Calculated properties

LaMnAuGe2 in I-4m2
functional: r2SCAN meta-GGA
states at Fermi level with spin-orbit coupling: 0.35 per eV per atom

Sc3Zn5 in I4/mmm
functional: r2SCAN meta-GGA
plasma frequency: 3.15 eV
rms Fermi velocity: 5.23 ×10⁵ m/s
resistivity times mean free path: 27.5 ×10⁻¹⁶ Ω m²
lowest plasma frequency: 2.80 eV
highest plasma frequency: 3.31 eV
resistivity times mean free path along best axis: 25.1 ×10⁻¹⁶ Ω m²